Calculated properties

According to rVV10, Be2F3I in Cm has a conventional cell volume (12 atoms) of 227.3 Å³.

At the DFT-PBEsol level, Bi2 Ge1 Se2 Te2 in I-4m2 shows a unit cell volume of 422.5 Å³ and a number of formula units Z of 2.